Simulation summary

Q: What does PET-OMat-S (machine-learned potential) give for orthorhombic Ni3Cu3Si2 (space group Pmm2)?
A: The unit cell volume (Z = 1) is 90.16 Å³.

Q: What does r2SCAN+U give for monoclinic Li2Fe3TeO8 (space group C2/m)?
A: The volume of the conventional unit cell is 313.3 Å³ and the number of atoms in the cell is 28.

Q: What does DFT-PBE give for trigonal Mg2CdP2 (space group P3m1)?
A: The volume of the conventional unit cell is 101.3 Å³ and the number of atoms in the cell is 5.

Q: What does r2SCAN-L give for trigonal Ge5Si (space group P3m1)?
A: The volume of the unit cell (Z = 1) is 135.2 Å³.